[rVV10] Pb2BaI6 [R-3m, rhombohedral]: Voigt–Reuss–Hill shear modulus = 6.44 GPa, Hill Young's modulus EH = 17.00 GPa, stiffness matrix element C11 = 24.98 GPa, stiffness matrix element C12 = 11.19 GPa, stiffness matrix element C13 = 12.28 GPa
[DFT (r2SCAN)] Mn3PbBa3O10 [Cmc21, orthorhombic]: compression modulus = 91 GPa
[r²SCAN+rVV10 with HSE06 band edges] NiAl (110)/BaMoO4 (001) (remark: this method failed a lab check: a barrier's change between two metals on one substrate): n-type Schottky barrier height = 0.898 eV, p-type Schottky barrier height = 4.63 eV
[r²SCAN+rVV10 shifted to the HSE06 gap] AuPClF3 [Pnma, orthorhombic]: n(0) = 1.84, high-frequency dielectric constant = 3.39, refractive index at 589 nm = 1.89, long-wavelength birefringence = 0.078, Δn at 589 nm = 0.071, reciprocal dispersive power = 23
[PET-OMat-S+D3(BJ) (machine-learned potential)] ordered Cs1.5Rb0.5AgBi [Pm, monoclinic]: volume = 42.0 Å³/atom
[r²SCAN shifted to the HSE06 gap+SOC] Ca8AuSb5 [I-4]: calculated onset–gap separation (E_onset − E_gap) = 0.33 eV, energy at which direct absorption first reaches 10 per micrometre = 1.49 eV, linear absorption coefficient (direct transitions, 589 nm) = 30 per μm, theoretical maximum power conversion efficiency of a 0.5 μm thick solar cell from direct absorption = 19.1 %
[DFT (LDA)] CuAlSn2O6 [R3], at 4 GPa: density of states N(E) averaged over approximately EF ± 0.2 eV = 0.696 states/eV per atom
[DFT (r2SCAN)] Ni2Fe3 [P4/mmm, tetragonal]: absorption cross section per unit volume of a small sphere in water from 400 to 700 nm = 14 μm²/μm³, absorption cross section per unit volume of a small sphere in water from 700 to 1350 nm = 5.6 μm²/μm³